r2SCAN run on rhombohedral Mg3Ag4Ga (space group R-3m) finished: mean atomic volume = 17.5 Å³/atom